{"compound": "Ag2 Te4 Ti1 Zn1", "space_group": "I-42m", "system": "temperature: 600, bands: hse06, carriers: holes, doping: 19", "method": "AMSET without the carriers' screening of phonons (r2SCAN's bands fitted to HSE06's, with spin-orbit coupling)", "hole mobility at 600 K (AMSET) [cm²/(V s)]": 15, "μh (AMSET, 600 K, second-best axis) [cm²/(V s)]": 22, "fraction of hole scattering due to polar phonons in the pure crystal at 600 K [%]": 92, "intrinsic hole–polar-phonon scattering rate at 600 K [per ps]": 124.3, "hole drift mobility μ computed using AMSET at a carrier density of 10¹⁹ cm⁻³ and 600 K [cm²/(V s)]": 13, "hole conductivity σp from AMSET (10¹⁹ holes/cm³, 600 K) [S/cm]": 21}
{"compound": "Mg2Pt3Al9", "space_group": "Cmcm", "method": "DFT-r2SCAN", "imaginary part of the interband dielectric function at 3 eV": 21, "imaginary part of the interband dielectric function at 5 eV": 6.7}
{"compound": "Al2 Fe7", "space_group": "P-3m1", "system": "(0001)-plane biaxial strain: +3.6%, cell clamped out of plane", "method": "DFT-HSE06", "net magnetization [μB/atom]": 2.2}
{"compound": "C17H17N3Zn", "space_group": "C2/c", "method": "r2SCAN+rVV10", "E above hull [meV/atom]": 199, "atomisation energy per atom [eV per atom]": 4.91, "density ρ [g/cc]": 1.55}
{"compound": "Lu3Ga5O12 garnet", "system": "samarium dopant on a lutetium site (SmLu), at the defect's most favorable μ limit", "method": "r2SCAN with HSE06 band edges", "formation energy (charge 0, Fermi level at VBM) [eV]": 0.11}
{"compound": "4H-Au", "space_group": "P6_3/mmc", "system": "P63/mmc starting geometry", "method": "DFT-HSE06", "DOS near EF (about ±0.2 eV) [states/eV per atom]": 0.245}
{"compound": "Cl6 K1 Ni1 Tl1", "space_group": "P-31c", "method": "r2SCAN+U+rVV10", "hole effective mass in the ab plane [mₑ]": 5.5}
{"compound": "Be1 Cd1 Te2", "space_group": "Cm", "method": "r2SCAN+rVV10 and r2SCAN", "strongest IR peak position [cm⁻¹]": 380, "integrated IR intensity (strongest peak) [km/mol]": 287, "total IR intensity [km/mol]": 1153, "frequency of the highest polar LO mode [cm⁻¹]": 461}
{"compound": "Cd4TeSe2S", "space_group": "I-42m", "system": "In on Cd's site, in the growth that favours it most", "method": "r2SCAN+rVV10 with HSE06 band edges", "formation energy ΔEf with the Fermi level at the center of the bandgap [eV]": -0.34}
{"compound": "Sr2AlGeP", "space_group": "P21/m", "system": "at 300 K", "method": "r2SCAN+rVV10", "median vg of heat-carrying phonons along the κ_max direction [km s⁻¹]": 1.7, "median lifetime of phonons carrying heat along the best-conducting direction [ps]": 7.9}
{"compound": "O2 V1", "space_group": "Pbcn", "method": "r2SCAN+U", "max. atomic moment [μ_B]": 0.88, "saturation magnetisation μ_0M_s [T]": 0.40, "Fermi-level spin polarization magnitude [%]": 100, "min(E_non-FM) − EFM [meV per magnetic atom]": 18}
{"compound": "Ge1 K4 Se4", "space_group": "P-43n", "system": "arsenic dopant on a selenium site (AsSe), 24i, frac. coords. 0.1 0.35 0.61, growth conditions minimizing the defect's E_form", "method": "r2SCAN+rVV10 with HSE06 band edges", "formation energy (charge +3, Fermi level at VBM) [eV]": 0.42, "formation energy (charge +2, Fermi level at VBM) [eV]": 0.20, "formation energy (charge +1, Fermi level at VBM) [eV]": 0.24, "formation energy (charge 0, Fermi level at VBM) [eV]": 1.18, "formation energy (charge -1, Fermi level at VBM) [eV]": 3.13}